compound & space group & functional & result \\
\hline
Zn2RhBa & R-3m & r2SCAN & field gradient Vzz (Zn) 7.96 ×10²¹ V/m²; field gradient's asymmetry (Zn) 0.00; quadrupole coupling size (Zn) 23.5 MHz; highest NQR line (Zn) 7.04 MHz \\
AlTiSb & I4/mmm & r2SCAN & field gradient Vzz (Ti) -3.30 ×10²¹ V/m²; field gradient's asymmetry (Ti) 0.63; quadrupole coupling size (Ti) 19.7 MHz; highest NQR line (Ti) 4.05 MHz; field gradient Vzz (Al) -1.10 ×10²¹ V/m²; field gradient's asymmetry (Al) 0.00 \\
Cs4Au2BiAs & Amm2 & r2SCAN+rVV10 & field gradient Vzz (Bi) -39.4 ×10²¹ V/m²; field gradient's asymmetry (Bi) 0.15; quadrupole coupling size (Bi) 402 MHz; highest NQR line (Bi) 66.9 MHz; field gradient Vzz (As) -10.6 ×10²¹ V/m²; field gradient's asymmetry (As) 0.27 \\
SrCdS2O8 & P-3 & r2SCAN & field gradient Vzz (S) -0.93 ×10²¹ V/m²; field gradient's asymmetry (S) 0.00; quadrupole coupling size (S) 1.56 MHz; highest NQR line (S) 0.781 MHz \\
Pt2Rh2Co3 & C2/m & r2SCAN & field gradient Vzz (Rh) 1.17 ×10²¹ V/m²; field gradient's asymmetry (Rh) 0.69 \\
TaNb6Mo & Cmmm & r2SCAN & field gradient Vzz (Ta) 1.99 ×10²¹ V/m²; field gradient's asymmetry (Ta) 0.85; quadrupole coupling size (Ta) 152 MHz; highest NQR line (Ta) 30.1 MHz; field gradient Vzz (Mo) 0.68 ×10²¹ V/m²; field gradient's asymmetry (Mo) 0.65 \\
Sr2CuO2Br2 & I4/mmm & r2SCAN+U+rVV10 & field gradient Vzz (Sr) 0.95 ×10²¹ V/m²; field gradient's asymmetry (Sr) 0.00; quadrupole coupling size (Sr) 7.02 MHz; highest NQR line (Sr) 1.17 MHz; field gradient Vzz (Cu) -10.0 ×10²¹ V/m²; field gradient's asymmetry (Cu) 0.00 \\
BaTlNaO3 & C2/c & r2SCAN & field gradient Vzz (Ba) -1.63 ×10²¹ V/m²; field gradient's asymmetry (Ba) 0.47; quadrupole coupling size (Ba) 9.31 MHz; highest NQR line (Ba) 4.82 MHz \\
GaPtEu & Pnma & r2SCAN & field gradient Vzz (Eu) 5.51 ×10²¹ V/m²; quadrupole coupling size (Eu) 120 MHz; highest NQR line (Eu) 35.9 MHz; field gradient Vzz (Ga) 3.88 ×10²¹ V/m²; field gradient's asymmetry (Ga) 0.68 \\
SnPd2LaP & P4/nmm & r2SCAN & field gradient Vzz (La) 5.05 ×10²¹ V/m²; field gradient's asymmetry (La) 0.00; quadrupole coupling size (La) 25.2 MHz; highest NQR line (La) 5.39 MHz; field gradient Vzz (Sn) -14.3 ×10²¹ V/m²; field gradient's asymmetry (Sn) 0.00 \\
Cu5As2 & Ibam & r2SCAN & field gradient Vzz (As) -4.07 ×10²¹ V/m²; field gradient's asymmetry (As) 0.51; quadrupole coupling size (As) 30.6 MHz; highest NQR line (As) 16.0 MHz \\
C22H16CoN14S2 & P-1 & r2SCAN+rVV10 & field gradient Vzz (Co) 11.8 ×10²¹ V/m²; field gradient's asymmetry (Co) 0.42; quadrupole coupling size (Co) 120 MHz; highest NQR line (Co) 25.2 MHz; field gradient Vzz (S) 21.5 ×10²¹ V/m²; field gradient's asymmetry (S) 0.03 \\